Simulation summary

r2SCAN run on AlGa₄InP₆ (Pmm2), uniaxial [001] strain of +1% finished: directionally averaged hole effective mass (harmonic mean) = 0.257 m_e, energy difference ΔE with respect to the unstrained lattice = 0.569 meV per atom, uniaxial stress (tension positive) = 0.993 GPa